Calculated properties

According to r2SCAN with HSE06 band edges, F on O's site in La2O2Se (P-3m1) (in the growth that favours it most) has a formation energy for E_F in the middle of the band gap of -0.83 eV. At the DFT-r2SCAN level, ordered TiGe0.25Si1.75 (I2_12_12_1) shows a linear thermal expansion coefficient α_a at 300 K of 11.1 ppm/K, a thermal expansion coefficient along the b axis at 300 K of 7.8 ppm/K and a coefficient of thermal expansion (CTE) in the c direction at 300 K of 10.6 ppm/K. At the DFT-r2SCAN level, GeO2 (Ama2) shows a k²_max (thickness-shear mode) of 6.3 %, a maximum e_31,f of a clamped film of 0.24 C m⁻² and an energy harvesting figure of merit in the optimum orientation of 1.3 GPa. According to r2SCAN + spin-orbit coupling, K2InNpO6 (Fm-3m) has a spin-orbit-induced spin splitting in the valence band of 0.00 meV, a VB spin-splitting coefficient α of 0.00 eV Å, a spin splitting of the conduction band of 0.00 meV and a conduction-band spin-splitting coefficient α of 0.00 eV Å. According to DFT-r2SCAN, AgAuP3 (C2/m) has an electron effective mass m_e* at 2° to [101] of 0.094 m₀, an electron effective mass m_e* at 10° to [10−1] of 0.50 m₀ and an electron effective mass m_e* along the b direction of 0.97 m₀. At the DFT-r2SCAN level, the (10-11) facet of Ba2IrNiO6 (R-3m) shows a surface formation energy of 0.81 J m⁻². At the DFT-r2SCAN level, GeMn2Rh3 (Cmmm) shows a magnetic moment per atom of 1.57 μB per atom. At the r2SCAN+rVV10 level, C9H12BrN3O4S (P-1) shows an electric field gradient V_zz at S of 6.62 ×10²¹ V/m², a sulfur electric field gradient (EFG) asymmetry parameter of 0.53, a magnitude of the S quadrupole coupling constant of 11.1 MHz, a max. NQR freq. (S) of 5.81 MHz, an electric field gradient V_zz at Br of 76.1 ×10²¹ V/m² and a bromine electric field gradient (EFG) asymmetry parameter of 0.15. At the rev-vdW-DF2 level, Ga2Mg2S4Se (P-3m1) shows an E_exf per unit area of 16.1 meV/Å². At the r2SCAN+U level, Y3CrO6 (R-3) shows a √⟨u²⟩ per Cartesian component for Y at 298 K of 0.063 Å, a √⟨u²⟩ per Cartesian component for Cr at 298 K of 0.059 Å and a √⟨u²⟩ per Cartesian component for O at 298 K of 0.075 Å. According to HSE06 + spin-orbit coupling, mobile electrons in chalcopyrite CuGaTe2 has a maximum power factor divided by relaxation time at 300 K of 13 ×10¹⁰ W/(m K² s), a maximum power factor divided by relaxation time at 600 K of 42 ×10¹⁰ W/(m K² s) and a maximum power factor divided by relaxation time at 900 K of 70 ×10¹⁰ W/(m K² s). At the DFT-r2SCAN level, Fe4Ni5 (I4/mmm) shows a fractional change in magnetic moment per fractional change in volume of 0.72 and a K of 185 GPa. At the DFT-PBEsol level, CaO (P6_3/mmc) shows a calculated energy gap of 3.12 eV. When CaO (Fm-3m) is measured, the band gap is 6.9 eV (direct, from optical data). At the DFT-r2SCAN level, AsHf2 (Pnma) shows an electric field gradient V_zz at As of 7.86 ×10²¹ V/m², an arsenic electric field gradient (EFG) asymmetry parameter of 0.22, a magnitude of the As quadrupole coupling constant of 59.1 MHz and a max. NQR freq. (As) of 29.8 MHz. At the DFT-r2SCAN level, BaGaRuZn2 (P4/mmm) shows a magnitude of the Ru quadrupole coupling constant of 4.76 MHz, a max. NQR freq. (Ru) of 1.43 MHz, an electric field gradient V_zz at Zn of -11.8 ×10²¹ V/m², a zinc electric field gradient (EFG) asymmetry parameter of 0.09, a magnitude of the Zn quadrupole coupling constant of 34.9 MHz and a max. NQR freq. (Zn) of 10.4 MHz. At the DFT-r2SCAN level, Sr2ZrPbO6 (P21/c) shows a calculated largest spacing between adjacent energy levels near the Fermi level of 2.826 eV and a calculated energy separation between the highest filled and lowest empty states of 2.826 eV.